| crystal | symmetry | theory | unit cell volume (14 atoms) [Å³] |
|---|---|---|---|
| RuMo2S4 | P-1 | DFT-r2SCAN | 273.7 |